Calculations on Zr8CrFe2Pt (C222) with MACE-MPA-0 (machine-learned potential) yield a unit-cell volume of 466.6 Å³ and a number of atoms in the cell of 24.
Calculations on MgZn3S2Se2 (Fmm2) with hybrid DFT (HSE06) yield a unit-cell volume (32 atoms) of 710.5 Å³.
Calculations on rhombohedral AgSbTe2 with r²SCAN+rVV10 yield a unit-cell volume (hexagonal axes) of 333.6 Å³ and a number of formula units Z of 3.
With DFT (r2SCAN), we obtain for RbScSe2 (R-3m) a unit-cell volume (hexagonal axes) of 331.1 Å³, a number of formula units Z of 3 and a volume per atom of 27.59 Å³.
With DFT (r2SCAN), we obtain for CrPt2 (I4/mmm) a unit-cell volume (Z = 2) of 87.24 Å³.
Calculations on SnSi5 (P3m1) with DFT (LDA) yield a unit-cell volume (Z = 1) of 130.6 Å³ and a volume per atom of 21.76 Å³.
Calculations on zinc-blende BP (F-43m) with RPBE+D3 yield a unit-cell volume of 93.78 Å³ and a number of atoms in the cell of 8.
Calculations on Li3Pa2PuSe6 (C2/m) with DFT (r2SCAN) yield a unit-cell volume of 569.5 Å³ and a number of formula units Z of 2.
Calculations on BaSi3P2S4 (P21) with r²SCAN+rVV10 yield a unit-cell volume (20 atoms) of 454.0 Å³.
Calculations on Cd2OTe (I-42d) with hybrid DFT (HSE06) yield a unit-cell volume (16 atoms) of 381.0 Å³.
Calculations on Cs2RbTlF4 (P2/m) with hybrid DFT (HSE06) yield a unit-cell volume of 202.2 Å³ and a number of atoms in the cell of 8.
With GFN1-xTB (tight binding), we obtain for Ga5N4P (Imm2) a unit-cell volume (Z = 2) of 294.6 Å³ and a volume per atom of 14.73 Å³.
Calculations on Ge3C (P3m1) with MACE-MPA-0 (machine-learned potential) yield a unit-cell volume of 149.8 Å³, a number of formula units Z of 2 and a volume per atom of 18.72 Å³.
Calculations on Sr2NiVO6 (P4/mmm) with DFT-PBEsol yield a unit-cell volume of 109.3 Å³, a number of formula units Z of 1 and a volume per atom of 10.93 Å³.
Calculations on LaPd6Sn4 (P-6m2) with DFT (r2SCAN) yield a unit-cell volume (Z = 1) of 214.8 Å³.
With DFT (r2SCAN), we obtain for V3ReRu4Ge2 (R-3m) a unit-cell volume (hexagonal axes, Z = 3) of 402.9 Å³.